At the r2SCAN0 level, cubic cesium strontium chloride shows a unit cell volume (Z = 1) of 181.4 Å³.

According to r2SCAN meta-GGA, Mg₈Rh₅ (space group Fd-3m) has a unit cell volume of 1725 Å³ and a number of atoms in the cell of 104.

According to DFT (PBEsol), polonium(IV) oxide (PoO₂) (space group Fm-3m) has a unit cell volume (12 atoms) of 161.6 Å³ and a volume per atom of 13.47 Å³.

At the DFT (PBEsol) level, Cd₂Be₃Te₅ (space group I-4m2) shows a unit cell volume (20 atoms) of 531.1 Å³ and a volume per atom of 26.56 Å³.

According to DFT (PBEsol), IrPtSi₂ (space group Pmc2₁) has a unit cell volume of 115.8 Å³ and a number of formula units Z of 2.

According to r2SCAN meta-GGA, Pt5Cd (space group C2/m) has a unit cell volume (12 atoms) of 189.4 Å³ and a volume per atom of 15.78 Å³.

At the PET-OMat-S (machine-learned potential) level, Hg₄ZnSeTe₄ (space group R3m) shows a unit cell volume (hexagonal axes, 30 atoms) of 1026 Å³.

According to DFT (PBEsol), cadmium(II) selenide (CdSe) (space group R3m) has a unit cell volume (hexagonal axes) of 678.0 Å³ and a number of atoms in the cell of 24.

According to TM, TaRhIr₂ (space group P4/mmm) has a unit cell volume (4 atoms) of 58.43 Å³ and a volume per atom of 14.61 Å³.

According to PET-OMAD-S (machine-learned potential), Ta2Zr2S6TeSe (space group Cm) has a unit cell volume of 525.0 Å³ and a number of formula units Z of 2.

At the HSE06 hybrid DFT level, BeS₂ (space group Pa-3) shows a unit cell volume (12 atoms) of 166.9 Å³.

At the r2SCAN meta-GGA level, CsTe4 (space group I4/mmm) shows a unit cell volume of 386.6 Å³ and a number of atoms in the cell of 10.

At the SCAN level, InGa₂AlSb₄ (space group Pmm2) shows a unit cell volume of 242.0 Å³, a number of atoms in the cell of 8 and a volume per atom of 30.24 Å³.

According to DFT (PBE), TlPrTe₂ (space group R-3m) has a unit cell volume (hexagonal axes, 12 atoms) of 451.1 Å³.

According to HSE06 hybrid DFT, corundum-type dititanium trioxide (space group R-3c) has a unit cell volume (hexagonal axes) of 309.3 Å³, a number of atoms in the cell of 30 and a volume per atom of 10.31 Å³.

According to MACE-MPA-0 (machine-learned potential), copper (Cu) (space group Fm-3m) has a unit cell volume (4 atoms) of 48.22 Å³.